Formula	Symmetry	Theory	Remark	Result
Ni4B3	No. 62	AM05	-	volume of the conventional unit cell (Z = 4) 227.6 Å³
Y4CS3	No. 139	DFT-HSE06	-	unit cell volume 319.2 Å³; number of formula units Z 2
Mg2OsRuO8	P2	r²SCAN+rVV10	-	conventional cell volume (Z = 1) 128.1 Å³; volume per atom 10.68 Å³
GaFeMn	No. 194	DFT-r2SCAN	-	volume of the conventional unit cell 79.98 Å³; number of atoms in the cell 6
Zr2VN3	P-3m1	DFT-PBE	doubtful	cell volume V (6 atoms) 66.07 Å³; volume per atom 11.01 Å³
monoclinic NbTe2	No. 12	PBE+D3(BJ)	-	cell volume (Z = 6) 450.6 Å³
Pt2Ni	No. 225	DFT-PBE	-	unit-cell volume (12 atoms) 191.8 Å³
HgS	No. 186	Stillinger-Weber (force field)	-	volume of the unit cell 402.0 Å³; number of atoms in the cell 16; volume per atom 25.13 Å³